Computed values

At the r2SCAN meta-GGA level, CaO6PtRh (space group P-31c) shows a bulk modulus of 109 GPa.

At the PET-MAD-S 1.6 (machine-learned potential) level, CaLaGeSn (space group Amm2) shows a bulk modulus of 50 GPa.

According to r2SCAN meta-GGA, CuPtTa (space group Pnma) has a bulk modulus of 226 GPa.

According to r2SCAN meta-GGA, Li2BaCaAl2N4 (space group P21/c) has a bulk modulus of 91 GPa.

At the r2SCAN meta-GGA level, CaRhGeSi2 (space group I4mm) shows a bulk modulus of 104 GPa.

According to r2SCAN meta-GGA, AlBMn (space group C2/m) has a bulk modulus of 145 GPa.

According to r2SCAN meta-GGA, τ-MnAl (space group P4/mmm) has a bulk modulus of 97 GPa.

At the BEEF-vdW level, CsLaO8Se2 (space group P-3m1) shows a bulk modulus of 20 GPa.